According to GGA-PBE, SrCaZr2O6 in I-42m has a unit-cell volume of 274.3 Å³, a number of formula units Z of 2 and a volume per atom of 13.72 Å³.
According to r2SCAN+rVV10, Sc2Sn3S7 in C2/m has a conventional cell volume of 603.1 Å³ and a number of formula units Z of 2.
At the PBE+D3 level, Al4Se3S in No. 156 shows a unit cell volume of 194.6 Å³, a number of formula units Z of 1 and a volume per atom of 24.33 Å³.
According to r²SCAN, SiC in I-43d has a unit cell volume of 244.6 Å³ and a number of atoms in the cell of 24.
At the PBE+D3(BJ) level, ordered InSe0.5S0.5 in No. 187 shows a volume of the conventional unit cell of 222.5 Å³, a number of atoms in the cell of 8 and a volume per atom of 27.81 Å³.
At the r²SCAN level, Ti5CO2N2 in C2/m shows a volume of the conventional unit cell of 194.8 Å³, a number of formula units Z of 2 and a volume per atom of 9.740 Å³.
According to GGA-PBEsol, the Mg-In compound MgIn2 in No. 15 has a cell volume V (12 atoms) of 284.2 Å³.
At the r²SCAN level, Zr3Pt3Zn2Ga in Amm2 shows a cell volume V of 314.6 Å³ and a number of atoms in the cell of 18.